RhBaF5 (P2_12_12_1)
functional: r2SCAN shifted to the HSE06 gap
n (E ∥ a, λ = 589 nm): 1.71
refractive index along the b axis at 589 nm: 1.69
RI at 589 nm (along c): 1.73

defect chalcopyrite Al2ZnSe4
functional: r²SCAN
in-plane electron effective mass m*_ab: 0.20 m0
effective electron mass in the c direction: 0.33 m0

UHBrCl (R3m)
functional: r2SCAN+rVV10 shifted to the HSE06 gap
computed absorption onset energy minus bandgap: 0.01 eV
absorption threshold for vertical transitions at α = 10 μm⁻¹: 2.44 eV
absorption coefficient at 589 nm from direct transitions: 0.00 per μm
theoretical maximum power conversion efficiency of a 0.5 μm thick solar cell from direct absorption: 15.4 %

Cd4BeSe5 (I-4)
functional: Boltzmann equation in r2SCAN+rVV10
off-diagonal fraction κ_OD/κ_L at 300 K (BTE, r2SCAN): 2.60 %
κ_L anisotropy (max/min) at 300 K from the r²SCAN phonon BTE: 1.24
lattice thermal conductivity along the least conductive direction at 300 K (BTE, r2SCAN): 3.33 W/m·K
mean relative phonon linewidth at 300 K (BTE, r2SCAN): 1.44 %
average lattice thermal conductivity at 300 K from the Boltzmann transport equation with r2SCAN: 3.87 W/m·K

Zn2TlKCl8 (C2/m)
functional: r2SCAN+rVV10
mean atomic volume: 26.7 Å3/atom

Sr2CaIr (Pnma), Co substituting for Ir, 1 in 8
functional: r2SCAN+rVV10
substitutional energy: 2.33 eV

Au3Ag4Pt2 (C2/m)
functional: r²SCAN
R(450 nm): 53 %
R(550 nm): 61 %
R(633 nm): 64 %
R(650 nm): 65 %

Pt3Mn (I4/mmm)
functional: r²SCAN
plasma frequency: 3.56 eV
√⟨v_F²⟩: 3.44 ×10⁵ m/s
ρλ: 14.9 ×10⁻¹⁶ Ω m²
smallest principal plasma frequency: 1.61 eV
Drude plasma energy (maximum over directions): 4.21 eV
ρ × λ (best axis): 10.9 ×10⁻¹⁶ Ω m²

MoErO4Cl (C2/m), S dopant on a Cl site
functional: r2SCAN with HSE06 band edges
remark: 4f levels left out
ε(0/-) − E_v: 2.48 eV
E_c − ε(0/-): 1.27 eV

Sn4Al2Sr3 (C2/m)
functional: r²SCAN
mean atomic volume: 29.7 Å3/atom

tungsten bronze Ta5LaK2O15
functional: r²SCAN
closest Ta–O contact distance: 1.90 Å
closest La–O contact distance: 2.64 Å
closest K–O contact distance: 2.83 Å

IrRbF6 (R-3m), cell parameters taken from KIrF6
functional: r²SCAN
net magnetic moment μ: 0.25 μB per atom

PaB2C (Pmma)
functional: r²SCAN
density: 9.74 g cm⁻³
energy above the convex hull of competing phases: 29 meV atom⁻¹
atomisation energy per atom: 7.19 eV per atom
density of states at the Fermi energy: 0.46 per eV per atom

GaAlFe2Ge2 (P4mm)
functional: SCAN
density of states N(E) averaged over approximately E_F ± 0.4 eV: 0.516 states/eV per atom

wurtzite AlN (P6_3mc), hole transport
functional: r2SCAN + spin-orbit coupling
thermopower at 300 K for a doping level of 1e+18 cm⁻³: 553 μV/K
thermopower at 300 K for a doping level of 1e+19 cm⁻³: 356 μV/K
thermopower at 300 K for a doping level of 1e+20 cm⁻³: 171 μV/K
thermopower at 300 K for a doping level of 1e+21 cm⁻³: 55 μV/K

AgSr2Te3 (Cmcm)
functional: r2SCAN+rVV10
silver 4d occupation number per atom: 9.9
barycentre of the filled part of the Ag 4d band referenced to the Fermi energy: -4.07 eV
tellurium 5s occupation number per atom: 1.9
barycentre of the filled part of the Te 5s band referenced to the Fermi energy: -10.23 eV
tellurium 5p occupation number per atom: 5.1
barycentre of the filled part of the Te 5p band referenced to the Fermi energy: -1.58 eV

ZrV2Ga4 (I4/mmm), (110) surface, ending in ZrGa2 over Ga and, on the other side, ending in Ga over 2 V
functional: r²SCAN
surface energy averaged over both terminations: 1.81 J m-2
mean tensile surface stress averaged over in-plane directions: 2.2 N/m

K3SeO4H (P-43m)
functional: MACE-MPA-0 (machine-learned potential)
G_VRH: 11.78 GPa
Hill-averaged Young's modulus: 29.05 GPa
second-order elastic constant C11: 34.39 GPa
second-order elastic constant C12: 10.04 GPa
second-order elastic constant C44: 11.52 GPa
Poisson's ratio (Voigt–Reuss–Hill average): 0.233

WNb2Se2S4 (Cm)
functional: r2SCAN+rVV10
Fermi-level density of states: 0.25 per eV per atom

InSbO3 (C2/c)
functional: r2SCAN+rVV10
mean atomic volume: 14.3 Å3/atom

La2CaN (P-3m1)
functional: r2SCAN+rVV10
mean atomic volume: 29.9 Å3/atom

wolframite-type MoMgO4, -2.4% (001) biaxial strain
functional: r2SCAN+rVV10
energy difference ΔE with respect to the unstrained lattice: 10.76 meV atom⁻¹
average of the two in-plane principal stresses (tension taken as positive): -6.909 GPa

FeRuRh2Ir4 (P4/mmm)
functional: r²SCAN
remark: metallic, and in good metals electrons carry most of the heat
B/G ratio: 1.75
speed of longitudinal sound waves: 5.67 km s⁻¹
transverse elastic wave velocity v_t: 3.23 km s⁻¹
average sound velocity: 3.59 km s⁻¹
Debye temperature: 446 K
minimum phonon thermal conductivity: 1.2 W/m·K

MoCa2N3 (C2/c)
functional: r²SCAN
worst-axis resistivity scaling figure of merit ρ_0 × λ: 163 ×10⁻¹⁶ Ω m²